First-principles data

1. CsCuAuS₂ (space group Cmme): r2SCAN+rVV10 energy above hull 31 meV/atom, cohesive energy 3.61 eV/atom, states at Fermi level 0.35 per eV per atom, unenhanced Sommerfeld coefficient 4.10 mJ/(mol K²), density 6.13 g/cm³, formation energy with spin-orbit coupling -0.636 eV/atom